Computed values

compound  space group  method  result
CaF₂ (calcium fluoride)  Fm3̄m, No. 225  PET-MAD-S 1.6 (machine-learned potential)  volume of the conventional unit cell (12 atoms) 162.0 Å³; volume per atom 13.50 Å³
SrMnBi₂  I4̄m2, No. 119  PBEsol  unit-cell volume (16 atoms) 453.3 Å³
IrNi5  Amm2  PET-OMat-S (machine-learned potential)  cell volume 138.9 Å³; number of formula units Z 2
rhombohedral double perovskite Ba₂BiTaO₆  -  r2SCAN  volume of the conventional unit cell (hexagonal axes, Z = 3) 473.3 Å³
Sc₅Ga₃  C2/m, No. 12  r2SCAN  unit cell volume (Z = 4) 668.2 Å³
Be₂Hg₂Zn₃Te₇  R3m, No. 160  PET-OMat-S (machine-learned potential)  unit cell volume (hexagonal axes, 42 atoms) 1238 Å³
BaAs  Immm, No. 71  r²SCAN+rVV10  volume of the unit cell (8 atoms) 300.9 Å³
MnFeCo₃NiPd₂  C2/m, No. 12  r2SCAN  conventional cell volume (16 atoms) 200.9 Å³; volume per atom 12.56 Å³
LiVMoO6  Cm  r2SCAN  volume of the conventional unit cell (Z = 2) 209.3 Å³
Hf₂ZrNi₄P₄  I4̄2m, No. 121  r2SCAN  cell volume V (Z = 2) 325.0 Å³
Ti2Co2SnTe  P-4m2  r²SCAN+rVV10  volume of the conventional unit cell (6 atoms) 99.72 Å³
Li₂AgAl  Fm3̄m, No. 225  PET-MAD-S 1.6 (machine-learned potential)  unit cell volume (Z = 4) 245.1 Å³
CsH  I41/amd  r2SCAN  cell volume V (Z = 4) 255.9 Å³; volume per atom 31.99 Å³
AuSbO₂  R3̄m, No. 166  MS0  cell volume V (hexagonal axes) 194.1 Å³; number of formula units Z 3
C10H13NO3  P-1  r²SCAN+rVV10  unit-cell volume 461.7 Å³; number of atoms in the cell 54
WSi  P2₁3, No. 198  PBEsol  cell volume V (8 atoms) 113.9 Å³
RuCo₂PdSi₈  Pmmm, No. 47  MACE-MPA-0 (machine-learned potential)  unit cell volume 170.0 Å³; number of formula units Z 1; volume per atom 14.17 Å³
Cd₂Zn₂SeTe₃  R3m, No. 160  PBEsol  cell volume V (hexagonal axes) 708.5 Å³; number of formula units Z 3
Mg₄Zn₂As₂Te₃  R3̄m, No. 166  r²SCAN+rVV10  conventional cell volume (hexagonal axes) 746.1 Å³; number of formula units Z 3
LaGe  F-43m  r2SCAN  volume of the unit cell (8 atoms) 315.6 Å³; volume per atom 39.45 Å³
wurtzite CdS  P63mc  revPBE+D3(BJ)  volume of the unit cell 100.2 Å³; number of atoms in the cell 4
Cu₂CrI₆  R3, No. 146  r²SCAN+rVV10  unit cell volume (hexagonal axes, 27 atoms) 866.3 Å³; volume per atom 32.09 Å³
Th₂Al  I4/mcm, No. 140  r2SCAN  unit cell volume 338.5 Å³; number of formula units Z 4; volume per atom 28.21 Å³
Ta3Co4Al  P4/mmm  r2SCAN  unit cell volume 106.0 Å³; number of formula units Z 1
CsRbTe  F4̄3m, No. 216  LDA  unit cell volume (12 atoms) 604.8 Å³
Au₅Bi  R32, No. 155  PET-OMat-S (machine-learned potential)  cell volume V (hexagonal axes, 18 atoms) 358.0 Å³
Na₄FeO₅  C2/m, No. 12  r²SCAN+U  conventional cell volume (Z = 4) 455.6 Å³
TaHfC  P3m1  r2SCAN  unit cell volume (Z = 1) 44.69 Å³; volume per atom 14.90 Å³
Si3GeO8  P3m1  rigid-ion Morse (force field)  unit cell volume 215.3 Å³; number of atoms in the cell 12
Pt₂BeGa  Fm3̄m, No. 225  SevenNet-0 (machine-learned potential)  unit cell volume (Z = 4) 215.3 Å³
Ti₂₀Ge₉Sb₃  Pm, No. 6  r2SCAN  cell volume V (32 atoms) 535.4 Å³
InN (indium nitride)  -  GFN1-xTB (tight binding)  conventional cell volume (4 atoms) 69.65 Å³